DFT (r2SCAN) run on NiHf2N2 (space group I4/mmm) finished: Ni 3d projected DOS at the Fermi level (states/eV per Ni atom) = 0.58, Hf 5d projected DOS at the Fermi level (states/eV per Hf atom) = 0.42, N 2p projected DOS at the Fermi level (states/eV per N atom) = 0.052
DFT (r2SCAN) run on Co2NiPt (space group I-4m2) finished: Co 3d projected DOS at the Fermi level (states/eV per Co atom) = 0.74, Ni 3d projected DOS at the Fermi level (states/eV per Ni atom) = 0.58, Pt 5d projected DOS at the Fermi level (states/eV per Pt atom) = 0.34
DFT (r2SCAN) run on ZnAs (space group Cm) finished: Zn 3d projected DOS at the Fermi level (states/eV per Zn atom) = 0.005, As 4s projected DOS at the Fermi level (states/eV per As atom) = 0.005, As 4p projected DOS at the Fermi level (states/eV per As atom) = 0.16
DFT (r2SCAN) run on ScCuSi (space group P-62m) finished: Sc 3d projected DOS at the Fermi level (states/eV per Sc atom) = 0.31, Cu 3d projected DOS at the Fermi level (states/eV per Cu atom) = 0.043, Si 3p projected DOS at the Fermi level (states/eV per Si atom) = 0.093